Simulation summary

* trigonal Mo2SrBa3O9 [P-3m1]: r2SCAN+U ΔE_hull 35 meV per atom, mass density 6.05 g cm⁻³
* orthorhombic Er2B2O5Cl2 [Pbam]: DFT (r2SCAN) (remark: 4f levels left out) ΔE_hull 6 meV per atom, mass density 4.34 g cm⁻³
* triclinic C12H25NO5 [P1]: r2SCAN+rVV10 ΔE_hull 81 meV per atom, cohesive energy 4.37 eV per atom, mass density 1.29 g cm⁻³
* tetragonal Zn2TbPN4 [I-42m]: DFT (r2SCAN) (remark: 4f levels left out) ΔE_hull 0.0 meV per atom, mass density 6.94 g cm⁻³
* orthorhombic Bi2InNaCs2 [Ibam]: r2SCAN+rVV10 ΔE_hull 0.0 meV per atom, cohesive energy 2.31 eV per atom, mass density 5.61 g cm⁻³, ΔEf with SOC -0.564 eV per atom
* C16H17N3O2 [P-1]: r2SCAN+rVV10 ΔE_hull 144 meV per atom, cohesive energy 5.00 eV per atom, mass density 1.37 g cm⁻³
* monoclinic CsSeS2 [C2/c]: r2SCAN+rVV10 ΔE_hull 112 meV per atom, cohesive energy 2.98 eV per atom, mass density 3.22 g cm⁻³
* monoclinic NbCaF6 [C2/m]: DFT (r2SCAN) ΔE_hull 28 meV per atom, cohesive energy 5.35 eV per atom, mass density 2.72 g cm⁻³
* triclinic GaPtF6 [P-1]: DFT (r2SCAN) ΔE_hull 54 meV per atom, cohesive energy 3.80 eV per atom, mass density 6.38 g cm⁻³, ΔEf with SOC -2.083 eV per atom
* monoclinic strontium hafnium sulfide (SrHfS3) [C2/m]: DFT (r2SCAN) ΔE_hull 60 meV per atom, cohesive energy 5.44 eV per atom, mass density 4.93 g cm⁻³, ΔEf with SOC -2.035 eV per atom
* tetragonal HgCu2Ba4Tl2O10 [I4/mmm]: r2SCAN+U ΔE_hull 1 meV per atom, mass density 7.43 g cm⁻³, ΔEf with SOC -1.758 eV per atom
* Ca3Ga [P21/m]: DFT (r2SCAN) ΔE_hull 71 meV per atom, cohesive energy 2.52 eV per atom, mass density 2.26 g cm⁻³
* triclinic C8H15FN6O4S [P-1]: r2SCAN+rVV10 ΔE_hull 152 meV per atom, cohesive energy 4.48 eV per atom, mass density 1.60 g cm⁻³
* trigonal Na3H2Cl [P-3m1]: DFT (r2SCAN) ΔE_hull 38 meV per atom, cohesive energy 2.39 eV per atom, mass density 1.73 g cm⁻³
* tetragonal Ho4Na5Si4O16F [I-4]: DFT (r2SCAN) (remark: 4f levels left out) ΔE_hull 0.0 meV per atom, mass density 5.43 g cm⁻³
* C13H9FO3 [P-1]: r2SCAN+rVV10 ΔE_hull 236 meV per atom, cohesive energy 5.32 eV per atom, mass density 1.53 g cm⁻³
* monoclinic MoMg3N4 [C2/m]: DFT (r2SCAN) ΔE_hull 30 meV per atom, cohesive energy 4.71 eV per atom, mass density 3.83 g cm⁻³
* monoclinic AmCrOS2 [C2/m]: DFT (r2SCAN) ΔE_hull 0.0 meV per atom, cohesive energy 4.91 eV per atom, mass density 7.54 g cm⁻³, ΔEf with SOC -2.033 eV per atom
* rhombohedral Ir3CoK4S8 [R-3m]: DFT (r2SCAN) ΔE_hull 23 meV per atom, cohesive energy 4.17 eV per atom, mass density 5.55 g cm⁻³, ΔEf with SOC -0.855 eV per atom, cohesive energy with SOC 4.02 eV per atom
* tetragonal CrGeWO6 [P4_2nm]: r2SCAN+U ΔE_hull 0.0 meV per atom, mass density 7.33 g cm⁻³
* cubic selenium diiodide (SeI2) [Fd-3m]: r2SCAN+rVV10 ΔE_hull 163 meV per atom, cohesive energy 1.71 eV per atom, mass density 2.16 g cm⁻³, ΔEf with SOC 0.155 eV per atom
* orthorhombic zinc diselenite (ZnSe2O5) [Pbcn]: DFT (r2SCAN) ΔE_hull 0.0 meV per atom, cohesive energy 3.61 eV per atom, mass density 4.69 g cm⁻³
* tetragonal zinc cyanamide (ZnCN2) [I-42d]: DFT (r2SCAN) ΔE_hull 0.0 meV per atom, cohesive energy 4.81 eV per atom, mass density 3.35 g cm⁻³
* LiNb3O8 [P21/c]: DFT (r2SCAN) ΔE_hull 0.0 meV per atom, cohesive energy 6.50 eV per atom, mass density 4.99 g cm⁻³
* monoclinic YSrLiSe3 [C2/m]: r2SCAN+rVV10 ΔE_hull 13 meV per atom, cohesive energy 4.76 eV per atom, mass density 4.61 g cm⁻³
* trigonal ZnMg2F6 [P-3m1]: DFT (r2SCAN) ΔE_hull 72 meV per atom, cohesive energy 4.48 eV per atom, mass density 3.75 g cm⁻³
* TlInSiF6 [P3m1]: DFT (r2SCAN) ΔE_hull 10 meV per atom, cohesive energy 4.41 eV per atom, mass density 5.47 g cm⁻³, ΔEf with SOC -2.780 eV per atom
* hexagonal Sr3BO3P [P6_3/mmc]: DFT (r2SCAN) ΔE_hull 0.0 meV per atom, cohesive energy 5.51 eV per atom, mass density 3.83 g cm⁻³
* Hg2SeBrCl [C2/m]: r2SCAN+rVV10 ΔE_hull 56 meV per atom, cohesive energy 1.91 eV per atom, mass density 6.73 g cm⁻³, ΔEf with SOC -0.518 eV per atom
* monoclinic TbLa2Tl3S6 [C2/m]: r2SCAN+rVV10 (remark: 4f levels left out) ΔE_hull 13 meV per atom, mass density 6.17 g cm⁻³, ΔEf with SOC -1.697 eV per atom
* Cs2V3O8 [P4bm]: r2SCAN+U ΔE_hull 0.0 meV per atom, mass density 3.75 g cm⁻³
* CmSb3O9 [Cmcm]: DFT (r2SCAN) ΔE_hull 0.0 meV per atom, cohesive energy 4.78 eV per atom, mass density 7.43 g cm⁻³, net magnetic moment 0.00 μB per formula unit, ΔEf with SOC -1.917 eV per atom